Calculated properties

Within PBE+U, monoclinic Ag2ZnV2F14 in C2/m is found to have a cell volume V of 519.8 Å³, a number of atoms in the cell of 38 and a volume per atom of 13.68 Å³.
Within r2SCAN+rVV10, trigonal MgAl2H8 in P-3m1 is found to have a unit-cell volume (Z = 1) of 134.1 Å³ and a volume per atom of 12.19 Å³.